Computed values

Compound, Space group, Functional, Remark, Magnetic moment [μB per formula unit]
WS4, "Cm, monoclinic", r²SCAN+rVV10, -, 0.00
CaAl2O4, P21/c, r²SCANh, -, 0.00
Cd3Fe3VO8, "C2/m, monoclinic", PBE+U, another spin order may be lower, 3.0
Zr2CN, "R-3m, rhombohedral", DFT (PBEsol), -, 0.00
Cd(NO3)Cl, "P21, monoclinic", r²SCAN+rVV10, -, 0.00
InAlS2, C2/c, r2SCAN meta-GGA, -, 0.00
Ba2HfO4, "I4/mmm, tetragonal", DFT (PBEsol), -, 0.00
Ag3VO4, "R3m, rhombohedral", r2SCAN meta-GGA, -, 0.00
Eu2SnF6, "I4/mmm, tetragonal", r²SCAN+rVV10, the magnetic order is undecided, 13.95
CoIr2, P-3m1, r2SCAN meta-GGA, other calculations of this phase find no net moment, 1.95
Fe3Pt, "P4/mmm, tetragonal", DFT-LDA, -, 8.26
WTi3O8, "C2/m, monoclinic", HSE06 hybrid DFT, other calculations of this phase find no net moment, 2.00
AlPO4, "P21, monoclinic", r2SCAN meta-GGA, -, 0.00
CaCd15Se16, "Im-3m, cubic", B3LYP, -, 0.00
Cr3BeSiB4, Imm2, DFT (PBEsol), -, 0.00
W2CrSi2C5, P3m1, DFT (PBEsol), another spin order may be lower, 1.06